DFT results

| crystal | space group | functional | spontaneous polarization Ps [μC/cm²] | upper-bound estimate of the polarization reversal barrier Eb [meV atom⁻¹] | polar well depth ΔE per atom (upper bound) [meV atom⁻¹] | E_nonpolar − E_polar [meV atom⁻¹] |
|---|---|---|---|---|---|---|
| CsAlSiO4 | Pna21 | r2SCAN meta-GGA | 1.2 | 0.3 | 0.3 | 0.3 |